DFT results

When Y2WO6 (P2/c) is calculated with r²SCAN, the electron density of states mass is 12 m_e, the effective density of conduction states at 300 K is 1e+21 per cm³, the distance to the next conduction band is 0.00 eV, the hole mass is 5.7 m_e, the hole density of states mass is 7.0 m_e and the effective density of valence states at 300 K is 4.7e+20 per cm³.
We ran HSE on tetragonal Sr4Bi2O (strontium bismuth oxide) (I4mm) and found that its computed band gap is 1.5 eV.
We ran HSE06 + spin-orbit coupling on monoclinic Ag2 Cd1 S1 Sn1 Te3 (Cm) and found that its undoped Seebeck coefficient (best conducting, 300 K) is -113 μV/K, its undoped Seebeck coefficient (best conducting, 600 K) is -76 μV/K, its undoped Seebeck coefficient (best conducting, 900 K) is -35 μV/K, its undoped Seebeck coefficient (second, 300 K) is -670 μV/K, its undoped Seebeck coefficient (second, 600 K) is -362 μV/K and its undoped Seebeck coefficient (second, 900 K) is -258 μV/K.
We ran r²SCAN+rVV10 on monoclinic Li4Ba3Si8 (lithium barium silicide) (C2/m) and found that its density is 3.44 g/cm³, its energy above competing phases is 14 meV/atom, its cohesive energy is 3.84 eV/atom and its states at Fermi level is 0.09 per eV per atom.
When electrons in the conduction band of orthorhombic Ca3 La1 N1 P2 (Immm) is calculated with HSE06 + spin-orbit coupling, the highest power factor over relaxation time (300 K) is 4.1 ×10¹⁰ W/(m K² s), the highest power factor over relaxation time (600 K) is 14 ×10¹⁰ W/(m K² s) and the highest power factor over relaxation time (900 K) is 28 ×10¹⁰ W/(m K² s).
We ran r²SCAN on monoclinic O8 P2 Pd1 Sr1 (C2/c) and found that its electrons per atom (filled shells, Pd 4d) is 7.8, its band centre from the valence band top (filled shells, Pd 4d) is -4.00 eV, its electrons per atom (filled shells, P 3p) is 1.0, its band centre from the valence band top (filled shells, P 3p) is -5.37 eV, its electrons per atom (filled shells, O 2p) is 5.0 and its band centre from the valence band top (filled shells, O 2p) is -3.29 eV.
When monoclinic Ba2 Br1 C1 I1 N1 P1 (Pm) ((2+2) SL) is calculated with evGW0@r²SCAN, the median energy of the optical transitions is 8.747 eV.
When cubic NbInF3 (niobium indium fluoride) (Pm-3m) is calculated with r²SCAN, the density of states within about 0.2 eV of the Fermi level is 1.332 states/eV per atom.
When Hf4V2C3S3 (C2/c) is calculated with r²SCAN, the states at the Fermi level is 0.27 per eV per atom.
We ran GGA-PBEsol on V_Mo^0 in cubic intermetallic W7Mo (Im-3m) (W-rich limit, 32-atom supercell) (remark: doubtful) and found that its formation energy is 3.5 eV.
We ran r²SCAN+rVV10 on AgIn24As7Se24 (P1) and found that its bulk modulus is 33 GPa.
When p-type carriers in tetragonal KSrAsO4·8H2O (I4_1md) is calculated with HSE06 + spin-orbit coupling (remark: The holes are so heavy that they may hop rather than move in bands, which the calculation assumes), the Seebeck coefficient at 900 K (doping 1e+18 per cm³) is 829 μV/K, the Seebeck coefficient at 900 K (doping 1e+19 per cm³) is 631 μV/K, the Seebeck coefficient at 900 K (doping 1e+20 per cm³) is 432 μV/K and the Seebeck coefficient at 900 K (doping 1e+21 per cm³) is 232 μV/K.